Calculated properties

According to HSE06, N on O's site in InGaZnO4 [P2/m] (an ordered alloy) (remark: shallow levels aren't counted) has a most negative stable charge state of -1 e.